Calculated properties

Crystal; Space group; Functional; Reflectance at a wavelength of 450 nm [%]; Reflectance at a wavelength of 550 nm [%]; Reflectance at a wavelength of 633 nm [%]; Reflectance at a wavelength of 650 nm [%]
Sc4NiZnGa2; R-3m; DFT-r2SCAN; 47; 48; 48; 48
Pd9PtTi2; P4/mmm, #123; DFT-r2SCAN; 63; 65; 66; 66
Al4CaLaRh2; Amm2, #38; DFT-r2SCAN; 45; 46; 53; 55
Ti2PdCu; P4/mmm; DFT-r2SCAN; 47; 48; 53; 56